Computed values

When MnCa2As2 (Cmc2_1, no. 36) is calculated with r2SCAN and PBEsol+U, the ε_s is 15.9.

When ZnCuSrBa (R3m, no. 160) (constrained to the BaSrPtZn lattice) is calculated with GGA-PBEsol, the ρ_ab (phonon-limited, 300 K) is 27.91 μΩ·cm, the phonon-induced electrical resistivity in the c direction at 300 K is 37.61 μΩ·cm, the λ_ep is 0.339 and the conduction-electron mean free path at 300 K is 6.578 nm.

When C8H8FNO2 (P2_1/c, no. 14) is calculated with r2SCAN+rVV10, the mean C Bader volume is 9.6 Å3, the mean H Bader volume is 4.9 Å3, the mean O Bader volume is 17.0 Å3, the mean N Bader volume is 12.7 Å3 and the mean F Bader volume is 15.4 Å3.

We ran r2SCAN with HSE06 band edges on the Mg_{Tb} defect in Cu3Tb3Sb4 (I-43d, no. 220) (growth conditions giving the lowest defect formation energy) and found that its formation energy (charge 0, Fermi level at VBM) is 0.94 eV and its formation energy (charge -1, Fermi level at VBM) is 0.96 eV.